DFT results

Formula; Space group; Method; Remark; Result
Cd4ZnS2Te3; R3m; Stillinger-Weber (force field); -; "volume of the unit cell (hexagonal axes) 869.1 Å³; number of atoms in the cell 30"
CaSiO3; R-3c; rigid-ion Morse (force field); doubtful; "cell volume (hexagonal axes) 289.8 Å³; number of formula units Z 6"
thenardite (Na2SO4); Fddd; revPBE+D3; -; "cell volume V 711.8 Å³; number of formula units Z 8; volume per atom 12.71 Å³"
NiW2O6; P21/c; r²SCAN; -; unit-cell volume (36 atoms) 388.4 Å³